SevenNet-0 (machine-learned potential) gives tetragonal Ba2ZrHfO6 [P4/mmm, No. 123] a unit cell volume of 151.2 Å³ and a number of atoms in the cell of 10.

r2SCAN+rVV10 predicts that rhombohedral LiBiS2 [R-3m, No. 166] has a unit cell volume (hexagonal axes, Z = 3) of 253.9 Å³.

DFT-r2SCAN gives orthorhombic AuHgGaP2 [I212121, No. 24] a volume of the conventional unit cell (20 atoms) of 399.4 Å³ and a volume per atom of 19.97 Å³.

GFN1-xTB (tight binding) gives tetragonal ordered Sn0.25Si0.75 [P-4m2, No. 115] a volume of the unit cell of 96.41 Å³ and a number of atoms in the cell of 4.

DFT-r2SCAN gives trigonal WRu2B5 [P3m1, No. 156] a cell volume (8 atoms) of 75.52 Å³.

DFT-r2SCAN predicts that Rb2LiLaBi2 [P-4m2] has a conventional cell volume (6 atoms) of 246.0 Å³ and a volume per atom of 41.00 Å³.

SevenNet-l3i5 (machine-learned potential) gives rhombohedral lanthanum iron oxide [R-3c, No. 167] a unit-cell volume (hexagonal axes) of 375.1 Å³, a number of atoms in the cell of 30 and a volume per atom of 12.50 Å³.

DFT-r2SCAN predicts that orthorhombic Pd3PtSb2 [Cmc21, No. 36] has a conventional cell volume (Z = 4) of 426.7 Å³.

DFT-PBEsol predicts that WTiC2 [P-6] has a cell volume V (Z = 3) of 132.0 Å³.

DFT-r2SCAN gives monoclinic dilithium iron disulfide [C2/m, No. 12] a conventional cell volume (Z = 2) of 154.0 Å³ and a volume per atom of 15.40 Å³.

DFT-PBEsol predicts that trigonal BaTaRhO6 [P312, No. 149] has a unit cell volume (9 atoms) of 136.3 Å³.

DFT-PBEsol predicts that rhombohedral Ag3CuSe2 [R32, No. 155] has a cell volume (hexagonal axes) of 365.0 Å³ and a number of atoms in the cell of 18.

MACE-MPA-0 (machine-learned potential) gives hexagonal ZnPb3 [P63/mmc, No. 194] a conventional cell volume (Z = 2) of 228.4 Å³.

DFT-r2SCAN predicts that hexagonal Y7Pt3 [P63mc, No. 186] has a volume of the unit cell (20 atoms) of 539.0 Å³ and a volume per atom of 26.95 Å³.

DFT-r2SCAN predicts that cubic Mg24Bi8N7 [Pm-3m, No. 221] has a unit-cell volume (Z = 1) of 691.5 Å³.

DFT-r2SCAN gives BaCuSiTe3 [Pc] a unit-cell volume (24 atoms) of 772.1 Å³.

r2SCAN+U predicts that tetragonal ScCrTaO6 [P42nm, No. 102] has a volume of the conventional unit cell (Z = 2) of 198.4 Å³.

rev-vdW-DF2 gives Ge2S3Te [P3m1] a volume of the unit cell of 130.5 Å³ and a number of formula units Z of 1.

r2SCAN+U gives Cs2InHfV3O12 [P213] a cell volume V (76 atoms) of 1263 Å³.

DFT-r2SCAN gives rhombohedral Lu2AsTe [R-3m, No. 166] a cell volume V (hexagonal axes) of 300.8 Å³ and a number of formula units Z of 3.

r2SCAN+rVV10 gives trigonal MgWTe2Cl2 [P3m1, No. 156] a cell volume V (Z = 1) of 146.2 Å³ and a volume per atom of 24.36 Å³.

LDA+SOC gives trigonal Sr6IrO [P-31m, No. 162] a conventional cell volume of 290.9 Å³ and a number of formula units Z of 1.

PET-OMat-S (machine-learned potential) predicts that rhombohedral CrFe3Si4 [R3, No. 146] has a conventional cell volume (hexagonal axes) of 272.2 Å³ and a number of atoms in the cell of 24.

PBE+D3(BJ) predicts that trigonal Ta2W2SSe7 [P3m1, No. 156] has a unit cell volume (12 atoms) of 243.0 Å³.